DFT results

MgZrZn (P4/nmm) by r²SCAN+rVV10 → mean atomic volume 19.3 Å3/atom
Ti5Ni2 (C2/c) by r2SCAN meta-GGA → mean atomic volume 15.3 Å3/atom
Tl5CeSe4 (C2/m) by r²SCAN+rVV10 → mean atomic volume 31.2 Å3/atom
BeGeW2Te6 (Cm) by r²SCAN+rVV10 → mean atomic volume 25.8 Å3/atom
Fe6InSi (P4/mmm) by DFT (PBEsol) → mean atomic volume 11.8 Å3/atom
zinc-blende aluminum monophosphide (F-43m), uniaxial [110] strain of +2% by r2SCAN meta-GGA → mean atomic volume 20.7 Å3/atom
Cu2RuO4 (P4_1) by r2SCAN meta-GGA → mean atomic volume 10.7 Å3/atom
CsRbCl2F8 (I-4) by r2SCAN meta-GGA → mean atomic volume 17.9 Å3/atom
BaTiP2 (C2/m) by HSE06 hybrid DFT → mean atomic volume 22.5 Å3/atom
BaRhGa (P2_13) by r2SCAN meta-GGA → mean atomic volume 26.1 Å3/atom
In4PAsSb2 (R3m), at 0.5 GPa by r²SCANh+SOC → mean atomic volume 30.5 Å3/atom
zinc-blende gallium(III) antimonide, (001) in-plane biaxial strain of +2% by mBEEF → mean atomic volume 29.6 Å3/atom